First-principles data

At the r2SCAN level, Ba4RhSn [C2/c] shows an atomic volume of 40 Å³/atom.
According to r²SCAN+D3(BJ), C5H4N2O3S2 [P-1, no. 2] (-1.2% biaxial strain in the (001) plane) has a d_max from S to its first coordination shell of 1.758 Å.
According to r²SCAN + spin-orbit coupling, GaBiO3 [P21/c, no. 14] has a valence-band spin splitting of 0.00 meV, a k-linear spin-splitting coefficient of the valence band of 0.00 eV Å, a conduction band spin-splitting energy of 0.00 meV and a spin-splitting strength α in the conduction band of 0.00 eV Å.
At the N12 level, Ca3Se2Te [P-3m1, no. 164] shows an atomic volume of 27 Å³/atom.
At the r2SCAN level, CaLa2ZrO6 [R-3] shows a shear modulus of elasticity of 57.4 GPa, a modulus of elasticity of 145 GPa, a Poisson's ratio of 0.27, a ρ of 5.64 g/cm3, a bulk modulus B of 98.8 GPa and a universal anisotropy factor A_U of 0.58.
According to r2SCAN, NiBiSe [Pmn21, no. 31] has a resistivity–mean free path product along the worst axis of 24.3 ×10⁻¹⁶ Ω m² and a current spin polarization of 6 %.
According to r2SCAN, NpLuO4 [P4/mmm, no. 123] has a N_v at room temperature of 2.9e+20 cm^-3, a VB1–VB2 splitting in the spin channel of the VBM of 0.00 eV and an energy spacing ΔE between the α- and β-spin valence-band tops of 0.62 eV.
According to HSE06 + spin-orbit coupling, rocksalt ZrC has an undoped electrical conductivity over relaxation time at room temperature of 240 ×10¹⁸ per Ω m s, an undoped electrical conductivity over relaxation time at 600 K of 240 ×10¹⁸ per Ω m s and an undoped electrical conductivity over relaxation time at 900 K of 240 ×10¹⁸ per Ω m s.